* Ni₃Co in R3̄m, (101̄4) surface plane, top layer Ni3Co, then Ni3Co: r2SCAN meta-GGA work function 4.93 eV
* GaRh₂V in I4/mmm, (100) surface plane, 7.8 Å film: HISS (remark: doubtful) work function 4.39 eV
* IrRhY in Imma, (101) surface plane, top layer Y, then Rh₂Ir: r2SCAN meta-GGA work function 2.24 eV
* Pt₄Ca₃Si₄ in Immm, (011) surface plane, top layer half a layer of Ca, then Ca and Pt: r2SCAN meta-GGA work function 2.76 eV